[r2SCAN meta-GGA] orthorhombic Y3RuGa in Fmmm: absolute value of the nuclear quadrupole coupling constant of gallium = 15.1 MHz, highest pure quadrupole resonance frequency of gallium = 8.44 MHz
[r2SCAN meta-GGA] trigonal EuZn2As2 in P-3m1: absolute value of the nuclear quadrupole coupling constant of zinc = 1.62 MHz, highest pure quadrupole resonance frequency of zinc = 0.487 MHz, arsenic electric field gradient (V_zz) = -2.94 ×10²¹ V/m², EFG asymmetry (As) = 0.00, absolute value of the nuclear quadrupole coupling constant of arsenic = 22.1 MHz, highest pure quadrupole resonance frequency of arsenic = 11.1 MHz
[r2SCAN meta-GGA] Ta2VSb in Ama2: absolute value of the nuclear quadrupole coupling constant of antimony = 32.9 MHz, highest pure quadrupole resonance frequency of antimony = 8.95 MHz
[r2SCAN meta-GGA] orthorhombic ScMgPd in Cmcm: absolute value of the nuclear quadrupole coupling constant of magnesium = 10.1 MHz, highest pure quadrupole resonance frequency of magnesium = 2.99 MHz, palladium electric field gradient (V_zz) = 2.71 ×10²¹ V/m², EFG asymmetry (Pd) = 0.11, absolute value of the nuclear quadrupole coupling constant of palladium = 43.2 MHz, highest pure quadrupole resonance frequency of palladium = 12.9 MHz
[r2SCAN+U] rhombohedral CaCr3(BO3)4 in R32: absolute value of the nuclear quadrupole coupling constant of chromium = 13.9 MHz, highest pure quadrupole resonance frequency of chromium = 7.07 MHz
[r2SCAN meta-GGA] Hf4CoSi in P4/mcc: absolute value of the nuclear quadrupole coupling constant of cobalt = 30.9 MHz, highest pure quadrupole resonance frequency of cobalt = 6.61 MHz, silicon electric field gradient (V_zz) = 4.65 ×10²¹ V/m², EFG asymmetry (Si) = 0.00
[r2SCAN meta-GGA] orthorhombic MgCo2Ga3 in Cmcm: absolute value of the nuclear quadrupole coupling constant of cobalt = 28.1 MHz, highest pure quadrupole resonance frequency of cobalt = 5.93 MHz
[r2SCAN meta-GGA] Ni5Cu2Zn2 in P-1: absolute value of the nuclear quadrupole coupling constant of zinc = 4.40 MHz, highest pure quadrupole resonance frequency of zinc = 1.31 MHz
[r2SCAN+U+rVV10] trigonal KTl3Co2Cl8 in P-3m1: absolute value of the nuclear quadrupole coupling constant of cobalt = 13.9 MHz, highest pure quadrupole resonance frequency of cobalt = 2.98 MHz
[r2SCAN meta-GGA] monoclinic Bi2CuSbO6 in P21/c: absolute value of the nuclear quadrupole coupling constant of copper = 44.7 MHz, highest pure quadrupole resonance frequency of copper = 25.6 MHz, antimony electric field gradient (V_zz) = 10.5 ×10²¹ V/m², EFG asymmetry (Sb) = 0.35, absolute value of the nuclear quadrupole coupling constant of antimony = 138 MHz, highest pure quadrupole resonance frequency of antimony = 40.6 MHz
[r2SCAN meta-GGA] tetragonal MoNiRhPt in I-4m2: absolute value of the nuclear quadrupole coupling constant of nickel = 12.4 MHz, highest pure quadrupole resonance frequency of nickel = 6.21 MHz, EFG asymmetry (Rh) = 0.00
[r2SCAN meta-GGA] CoPd4Pt3 in C2/m: absolute value of the nuclear quadrupole coupling constant of cobalt = 45.3 MHz, highest pure quadrupole resonance frequency of cobalt = 9.48 MHz
[r2SCAN meta-GGA] triclinic Ti4Ta2Nb2W in P-1: absolute value of the nuclear quadrupole coupling constant of niobium = 27.7 MHz, highest pure quadrupole resonance frequency of niobium = 4.59 MHz, tungsten electric field gradient (V_zz) = -9.69 ×10²¹ V/m², EFG asymmetry (W) = 0.60
[r2SCAN+rVV10] Ba2AsI in R-3m: absolute value of the nuclear quadrupole coupling constant of arsenic = 22.9 MHz, highest pure quadrupole resonance frequency of arsenic = 11.4 MHz, iodine electric field gradient (V_zz) = -0.118 ×10²¹ V/m², EFG asymmetry (I) = 0.00, absolute value of the nuclear quadrupole coupling constant of iodine = 1.96 MHz, highest pure quadrupole resonance frequency of iodine = 0.588 MHz
[r2SCAN meta-GGA] monoclinic CuNb2Te4 in C2/m: absolute value of the nuclear quadrupole coupling constant of niobium = 30.8 MHz, highest pure quadrupole resonance frequency of niobium = 5.06 MHz
[r2SCAN meta-GGA] cubic La3Sc5O12 in Ia-3d: absolute value of the nuclear quadrupole coupling constant of oxygen = 0.667 MHz, highest pure quadrupole resonance frequency of oxygen = 0.181 MHz
[r2SCAN meta-GGA] Y6Sc2Al in P42/mnm: absolute value of the nuclear quadrupole coupling constant of aluminum = 0.961 MHz, highest pure quadrupole resonance frequency of aluminum = 0.271 MHz
[r2SCAN meta-GGA] SrLaIn6 in P4/mmm: absolute value of the nuclear quadrupole coupling constant of lanthanum = 3.70 MHz, highest pure quadrupole resonance frequency of lanthanum = 0.793 MHz
[r2SCAN+rVV10] BaAu2GeTe2Se2 in C2: absolute value of the nuclear quadrupole coupling constant of germanium = 4.59 MHz, highest pure quadrupole resonance frequency of germanium = 0.708 MHz, tellurium electric field gradient (V_zz) = -45.7 ×10²¹ V/m², EFG asymmetry (Te) = 0.89, selenium electric field gradient (V_zz) = -27.9 ×10²¹ V/m², EFG asymmetry (Se) = 0.94
[r2SCAN meta-GGA] tetragonal Ba2Cu4InGe3 in P-4m2: absolute value of the nuclear quadrupole coupling constant of indium = 184 MHz, highest pure quadrupole resonance frequency of indium = 30.6 MHz
[r2SCAN meta-GGA] orthorhombic ordered Zr1.5Ti0.5As in Immm: absolute value of the nuclear quadrupole coupling constant of arsenic = 8.14 MHz, highest pure quadrupole resonance frequency of arsenic = 4.09 MHz
[r2SCAN meta-GGA] orthorhombic TaNiRuIr in Pmmm: absolute value of the nuclear quadrupole coupling constant of nickel = 4.58 MHz, highest pure quadrupole resonance frequency of nickel = 2.30 MHz, ruthenium electric field gradient (V_zz) = 5.97 ×10²¹ V/m², absolute value of the nuclear quadrupole coupling constant of ruthenium = 66.4 MHz, highest pure quadrupole resonance frequency of ruthenium = 19.4 MHz
[r2SCAN+rVV10] orthorhombic Cs2LiAgSe2 in Ibam: absolute value of the nuclear quadrupole coupling constant of lithium = 0.055 MHz, highest pure quadrupole resonance frequency of lithium = 0.029 MHz, silver electric field gradient (V_zz) = 4.23 ×10²¹ V/m², EFG asymmetry (Ag) = 0.34, selenium electric field gradient (V_zz) = 8.41 ×10²¹ V/m², EFG asymmetry (Se) = 0.84
[r2SCAN meta-GGA] hexagonal Ti3NiIr2Al3 in P-62m: absolute value of the nuclear quadrupole coupling constant of nickel = 6.56 MHz, highest pure quadrupole resonance frequency of nickel = 3.28 MHz, aluminum electric field gradient (V_zz) = 1.47 ×10²¹ V/m², EFG asymmetry (Al) = 0.07, absolute value of the nuclear quadrupole coupling constant of aluminum = 5.21 MHz, highest pure quadrupole resonance frequency of aluminum = 1.56 MHz
[r2SCAN meta-GGA] tetragonal KLiSn in I4/mmm: absolute value of the nuclear quadrupole coupling constant of lithium = 0.211 MHz, highest pure quadrupole resonance frequency of lithium = 0.117 MHz, tin electric field gradient (V_zz) = -1.02 ×10²¹ V/m², EFG asymmetry (Sn) = 0.00
[r2SCAN meta-GGA] tetragonal MnAu3Zn4 in I4/mmm: absolute value of the nuclear quadrupole coupling constant of zinc = 1.48 MHz, highest pure quadrupole resonance frequency of zinc = 0.436 MHz
[r2SCAN meta-GGA] tetragonal V5B2Sb in I4/mcm: absolute value of the nuclear quadrupole coupling constant of antimony = 111 MHz, highest pure quadrupole resonance frequency of antimony = 33.4 MHz
[r2SCAN+U] orthorhombic MgMnGeO4 in Imma: absolute value of the nuclear quadrupole coupling constant of manganese = 43.4 MHz, highest pure quadrupole resonance frequency of manganese = 12.9 MHz, germanium electric field gradient (V_zz) = -10.2 ×10²¹ V/m², EFG asymmetry (Ge) = 0.30, absolute value of the nuclear quadrupole coupling constant of germanium = 48.3 MHz, highest pure quadrupole resonance frequency of germanium = 7.98 MHz
[r2SCAN meta-GGA] hexagonal ScPdIn in P-62m: absolute value of the nuclear quadrupole coupling constant of indium = 164 MHz, highest pure quadrupole resonance frequency of indium = 26.4 MHz
[r2SCAN meta-GGA] orthorhombic CaGa6Al2 in Immm: absolute value of the nuclear quadrupole coupling constant of aluminum = 3.60 MHz, highest pure quadrupole resonance frequency of aluminum = 1.08 MHz
[r2SCAN meta-GGA] rhombohedral Tl6PoO6 in R-3: absolute value of the nuclear quadrupole coupling constant of oxygen = 6.40 MHz, highest pure quadrupole resonance frequency of oxygen = 1.91 MHz
[r2SCAN+rVV10] tetragonal CsK2VSe4 in I-42m: absolute value of the nuclear quadrupole coupling constant of potassium = 4.76 MHz, highest pure quadrupole resonance frequency of potassium = 2.38 MHz, vanadium electric field gradient (V_zz) = 0.64 ×10²¹ V/m², EFG asymmetry (V) = 0.00, absolute value of the nuclear quadrupole coupling constant of vanadium = 0.808 MHz, highest pure quadrupole resonance frequency of vanadium = 0.173 MHz